{"formula": "TlLaSe2", "sg": "R-3m", "case": "element: Tl", "xc": "r2SCAN, harmonic, at constant volume", "harmonic heat capacity at 298 K by r2SCAN [J/(mol K)]": 97.6}